DFT results

Sr3Pd2Sb3 (space group Cmcm) by r2SCAN+rVV10 -> plasma energy ħω_p 2.55 eV, root-mean-square Fermi velocity 4.99 ×10⁵ m/s, resistivity–mean free path product (ρλ) 39.8 ×10⁻¹⁶ Ω m², ħω_p,min 2.04 eV, largest principal plasma frequency 3.12 eV, ρλ along the most favorable axis 28.2 ×10⁻¹⁶ Ω m²
Mn3FeAsP3 (space group Pm) by r2SCAN meta-GGA -> plasma energy ħω_p 1.53 eV, root-mean-square Fermi velocity 1.54 ×10⁵ m/s, resistivity–mean free path product (ρλ) 36.8 ×10⁻¹⁶ Ω m², ħω_p,min 1.16 eV, largest principal plasma frequency 1.82 eV, ρλ along the most favorable axis 27.1 ×10⁻¹⁶ Ω m²
LaRuPd2Al4 (space group R-3m), neutral Al self-interstitial, 32-atom cell by r2SCAN meta-GGA -> max. displacement of host atoms 1.955 angstrom
Sr4CaSe5 (space group I4/mmm) by r2SCAN+rVV10 -> electron occupation of the 4p subshell per selenium atom 5.5, barycentre of the filled part of the Se 4p band referenced to the valence band edge E_v -1.25 eV
Ni8Rh3 (space group C2/m) by r2SCAN meta-GGA -> B_0 224 GPa
LaYS2F2 (space group P4mm) by r2SCAN meta-GGA -> highest infrared-active longitudinal optical mode frequency 413 cm⁻¹
HfS3 (space group P21/m), at 600 K by r2SCAN+rVV10 -> heat-carrier mean free path (median) 43 nm, median phonon group velocity (heat-carrying modes) 2.5 km s⁻¹, median lifetime of the phonons responsible for heat conduction 14 ps
niobium disulphide (space group P1), layer: kind 3 of 3 by r2SCAN+rVV10 -> exfoliation energy per unit area 22.7 meV Å⁻², per-atom exfoliation energy 74 meV atom⁻¹, interlayer binding energy for an energetically more favourable stacking 24.6 meV Å⁻², monolayer ionization potential 6.33 eV
Pnnm RuP2(010) on top of R-3m SrZrN2(10-14) by r2SCAN+rVV10 -> interfacial work of separation 1.10 J m⁻², d_min (film–substrate) 1.64 angstrom, interface dipole 2.66 eV
HfCuGa (space group P63mc) by r2SCAN meta-GGA -> average atomic basin volume of hafnium from Bader analysis 14.5 Å³, average atomic basin volume of copper from Bader analysis 16.0 Å³, average atomic basin volume of gallium from Bader analysis 17.8 Å³
parawollastonite-type cadmium metasilicate by HSE06+D3 -> formation energy from the elements -2.26 eV/atom; vs experiment: formation enthalpy -1189 kJ/mol, or -2.465 eV/atom (monoclinic, 298 K)
antiperovskite potassium auride oxide by r2SCAN+rVV10 and r2SCAN -> Fröhlich α (electrons) 2.18, electron polaron binding energy 58 meV, polaron mass for electrons 0.58 m_0, dimensionless Fröhlich hole–phonon coupling constant 6.07, ⟨ħω_LO⟩ 26 meV
lithium tantalate (space group C2/m) by r2SCAN meta-GGA (remark: without LO-TO splitting) -> ω_max(Γ) 903 cm⁻¹
Zr2IrPdCu2Al2 (space group P-4m2) by r2SCAN meta-GGA -> spectral reflectance R(λ) at 450 nm 43 %, spectral reflectance R(λ) at 550 nm 47 %, spectral reflectance R(λ) at 633 nm 40 %, spectral reflectance R(λ) at 650 nm 41 %
Na2TlAs (space group P21/m) by GW (G0W0@r2SCAN) -> calculated largest spacing between adjacent energy levels near the Fermi level 0.579 eV, calculated E_LUMO − E_HOMO 0.579 eV
Ge4RuP4 (space group P1), -0.75% uniaxial strain along [100] by DFT (PBEsol) (remark: doubtful) -> average electron effective mass 0.22 m_0
Rb3AgI4 (space group Cmmm) by SOGGA11-X -> calculated E_gap 5.11 eV
GdCu2InO4 (space group P-3m1) by r2SCAN meta-GGA -> formation energy relative to the convex hull 58 meV atom⁻¹, E_coh 5.08 eV/atom, density 6.46 g/cm3
sodium indium tungstate (space group P2/c), at 600 K by r2SCAN meta-GGA -> lattice contribution to the thermal conductivity 1.9 W/(m·K), phonon thermal conductivity of the isotopically pure crystal 1.9 W/(m·K), κ_lat (grain size 100 nm) 1.7 W/(m·K), thermal diffusivity due to phonons 0.63 mm²/s, C_V/V 3.07 MJ/(m³ K), anharmonic linewidth/frequency (heat-capacity-weighted, %) 4.4
La2Mg12In7 (space group P-3) by r2SCAN meta-GGA -> electric field gradient V_zz at La -5.78 ×10²¹ V/m², La quadrupolar asymmetry parameter η_Q 0.00, absolute value of eQV_zz/h at the lanthanum nucleus 28.8 MHz, highest ν_NQR(La) 6.17 MHz
InGaTeO6 (space group P-31c), p-type conduction by r2SCAN + SOC (remark: The holes are so heavy that they may hop rather than move in bands, which the calculation assumes) -> thermopower S with 1e+18 carriers/cm³ at 600 K 894 μV K⁻¹, thermopower S with 1e+19 carriers/cm³ at 600 K 696 μV K⁻¹, thermopower S with 1e+20 carriers/cm³ at 600 K 498 μV K⁻¹, thermopower S with 1e+21 carriers/cm³ at 600 K 300 μV K⁻¹
Cs2PaUS6 (space group Fm-3m) by r2SCAN+rVV10 -> formation energy from the elements -1.76 eV/atom
KNa2Pu2O7 (space group Cmcm) by r2SCAN shifted to the HSE06 gap -> calculated energy difference ΔE (absorption onset minus band gap) 0.11 eV, direct absorption onset at α = 10 μm⁻¹ 2.49 eV, direct absorption coefficient at 589 nm 0.00 per μm, ideal solar cell efficiency for a 0.5 μm thick absorber with direct absorption only 16.0 %
C4H12F4O2S2Pb2 (space group P-1), at 4.5 GPa by rVV10 -> hole effective mass (harmonic mean over directions) 4.701 m_0